[PBE] Sc4Ir7Si6 (No. 229): volume of the unit cell (34 atoms) = 523.6 Å³
[PET-OMAD-S (machine-learned potential)] MgLu3Rh3Zn2 (No. 38): volume of the unit cell (18 atoms) = 323.8 Å³
[r2SCAN] La2Cu3AuGe4 (No. 115): volume of the unit cell (Z = 1) = 188.0 Å³
[r2SCAN+rVV10] Zn2Ru5Te12 (No. 31): volume of the unit cell (Z = 4) = 1800 Å³, volume per atom = 23.68 Å³